Simulation summary

Within r²SCAN+rVV10, TmPbRbBr₆ (space group No. 149) is found to have a conventional cell volume of 343.2 Å³, a number of formula units Z of 1 and a volume per atom of 38.13 Å³. Within LDA, NiSe₆I₂ (space group No. 2) is found to have a conventional cell volume (9 atoms) of 223.7 Å³. In₂Ni₂₁P₆ (space group No. 225) was studied in r2SCAN, where its conventional cell volume (116 atoms) equals 1331 Å³. AlPt₄Sc₂Si (space group No. 38) was studied in r2SCAN, where its conventional cell volume (16 atoms) equals 257.8 Å³.